{"formula": "ε-AuSn2", "case": "Au 4f, reference: gold, in space group 225", "xc": "DFT (r2SCAN)", "binding energy from the Fermi level [eV]": 84.99, "binding energy shift [eV]": 0.99, "initial state part of the shift [eV]": 1.02, "screening part of the shift [eV]": -0.03}
{"formula": "Th2PaGa2P2", "sg": "R-3m", "xc": "hybrid DFT (HSE06)", "calculated band gap [eV]": 0.00}
{"formula": "Al5As2P3", "sg": "R3m", "case": "+1.5% biaxial strain in the (0001) plane", "xc": "DD-r2SCANH", "calculated smallest direct gap [eV]": 3.196}
{"formula": "KCuZrCl6", "sg": "P-31c", "xc": "r2SCAN+rVV10", "nearest neighbours (Zr–Cl) [Å]": 2.48, "nearest neighbours (Cu–Cl) [Å]": 2.52, "nearest neighbours (K–Cl) [Å]": 3.07}
{"formula": "Sr3Pa2ZrN6", "sg": "C2/m", "xc": "DFT (r2SCAN)", "field gradient Vzz (Zr) [×10²¹ V/m²]": 4.74, "field gradient's asymmetry (Zr)": 0.05, "quadrupole coupling size (Zr) [MHz]": 20.2, "highest NQR line (Zr) [MHz]": 6.05}
{"formula": "beta-Ga2O3", "case": "In–C defect pair (In_Ga–C_O)", "xc": "hybrid DFT (HSE06)", "metastable transition level above valence band (+1/0) [eV]": 2.21, "metastable transition level below conduction band (+1/0) [eV]": 1.98}
{"formula": "AuSn(10-10)/silver indium sulfide (110)", "xc": "r2SCAN+rVV10", "shortest distance across [Å]": 2.48, "interface dipole [eV]": -0.70}
{"formula": "LaNdRhIrO6", "sg": "No. 8", "case": "temperature: 300", "xc": "DFT (r2SCAN)", "lattice thermal conductivity along c at 300 K by the Boltzmann equation in r2SCAN [W/(m K)]": 15.01}
{"formula": "C14H14Cl2N4Zn", "sg": "No. 4", "case": "Cl vacancy (V_Cl), 2a site at x = 0.08, y = 0.18, z = 0.37, in equilibrium with the competing phases the host would decompose into", "xc": "r2SCAN+rVV10 with HSE06 band edges", "formation energy with Fermi level at valence band top (charge +1) [eV]": -1.67, "formation energy with Fermi level at valence band top (charge 0) [eV]": 1.64, "formation energy with Fermi level at valence band top (charge -1) [eV]": 5.76}
{"formula": "BaZnSn", "sg": "No. 194", "xc": "hybrid DFT (HSE06)", "calculated band gap [eV]": 0.00}
{"formula": "I41/amd Sn(100) on F-43m VFeSb(110)", "xc": "r2SCAN+rVV10 with HSE06 band edges", "remark": "this method failed a lab check: a barrier's change between two metals on one substrate", "electron barrier [eV]": 0.61, "hole barrier [eV]": 0.83}
{"formula": "ordered FrTlI1.5Br0.5", "sg": "No. 6", "case": "under uniaxial strain of +2% in the [001] direction", "xc": "DFT (r2SCAN)", "lowest optical phonon at the zone centre (negative if imaginary) [cm⁻¹]": 14.31}
{"formula": "amorphous Si2N2O", "case": "Ir substituting for Si (Ir_Si), avg. over sites", "xc": "hybrid DFT (HSE06)", "remark": "this method missed its lab check in oxides; a learned potential made the glass", "vertical level above valence band (charge +1 to 0) [eV]": 1.90, "vertical level below conduction band (charge +1 to 0) [eV]": 2.78, "vertical level above valence band (charge 0 to -1) [eV]": 3.00, "vertical level below conduction band (charge 0 to -1) [eV]": 1.69, "vertical level above valence band (charge -1 to 0) [eV]": 1.07, "vertical level below conduction band (charge -1 to 0) [eV]": 3.61}
{"formula": "Ca2Cu4ZnGa3", "sg": "No. 115", "xc": "DFT (r2SCAN)", "states at the Fermi level per eV per atom of its element (Ca 3d)": 0.51, "states at the Fermi level per eV per atom of its element (Cu 3d)": 0.12, "states at the Fermi level per eV per atom of its element (Zn 3d)": 0.010, "states at the Fermi level per eV per atom of its element (Ga 4s)": 0.054, "states at the Fermi level per eV per atom of its element (Ga 4p)": 0.68}
{"formula": "CdNpO2(TeO3)2", "sg": "No. 12", "xc": "r2SCAN+rVV10 shifted to the HSE06 gap", "refractive index at long wavelengths": 1.99, "electronic permittivity": 3.98, "refractive index at 589 nm": 2.04, "birefringence at long wavelengths": 0.190, "birefringence at 589 nm": 0.194, "Abbe number": 32}
{"formula": "monoclinic Sr2SiO4", "case": "at T = 600 K", "xc": "DFT (r2SCAN)", "frequency below which heat is carried (50%) [cm-1]": 56, "frequency below which heat is carried (90%) [cm-1]": 368}
{"formula": "Cu3TiTe2S2", "sg": "No. 35", "xc": "DFT (r2SCAN)", "volume [Å³ per atom]": 22.8}
{"formula": "GaSb3Se6", "sg": "No. 36", "xc": "r2SCAN+rVV10", "electrons per atom (filled shells, Se 4p)": 4.5, "band centre from the valence band top (filled shells, Se 4p) [eV]": -2.48}
{"formula": "B2SO6", "sg": "No. 72", "xc": "DFT (r2SCAN)", "mean Bader basin volume (B) [Å³]": 1.2, "mean Bader basin volume (S) [Å³]": 3.2, "mean Bader basin volume (O) [Å³]": 13.5}
{"formula": "Au3Sn", "sg": "No. 59", "xc": "DFT-PBEsol", "lowest optical phonon at the zone centre (negative if imaginary) [cm⁻¹]": 33.86}
{"formula": "ordered AgIn0.5Al0.5Se2", "sg": "No. 82", "xc": "r2SCAN+rVV10 and r2SCAN", "largest clamped film e31f [C/m²]": 0.39, "largest harvesting figure [GPa]": 1.8}
{"formula": "MnIrZn4", "sg": "No. 12", "case": "under uniaxial strain of +1% in the [100] direction", "xc": "DFT (r2SCAN)", "density of states within about 0.4 eV of the Fermi level [states/eV per atom]": 0.227, "largest spin moment on one atom [μB]": 4.005, "energy relative to the unstrained cell [meV/atom]": 0.751, "uniaxial stress, positive in tension [GPa]": 1.766}
{"formula": "Mn2NiIr9", "sg": "No. 123", "xc": "DFT (r2SCAN)", "field gradient Vzz (Mn) [×10²¹ V/m²]": -0.93, "field gradient's asymmetry (Mn)": 0.00, "quadrupole coupling size (Mn) [MHz]": 7.43, "highest NQR line (Mn) [MHz]": 2.23, "field gradient Vzz (Ni) [×10²¹ V/m²]": 0.92, "field gradient's asymmetry (Ni)": 0.00}
{"formula": "Ba4O3", "sg": "P-43m", "xc": "r2SCAN+rVV10", "quadrupole coupling size (O) [MHz]": 0.433, "highest NQR line (O) [MHz]": 0.130}